Crystal; Space group; Method; Energy of formation [eV/atom]; expt.
Pb3SF4; P2/m; DFT-PBEsol; -1.82; -
orthorhombic tantalum platinum silicide (TaPtSi); Pnma, #62; DFT-r2SCAN; -0.75; -
rhombohedral AlSb3O3F6; R-3, #148; DFT-r2SCAN; -2.44; -
Mg6CoGe2H6; I4/mmm; DFT-r2SCAN; -0.28; -
BaFeO2; P4/mmm; r²SCAN+U; -2.21; -
trigonal lead manganese oxide (PbMn2O6); P-31m, #162; r²SCAN+U; -1.61; -
MgI2; Pnnm; r²SCAN+rVV10; -1.16; MgI2 (P-3m1): formation enthalpy = -86 kcal/mol (298 K)
orthorhombic RbGeVO4; Pna21, #33; PBE+U; -2.25; -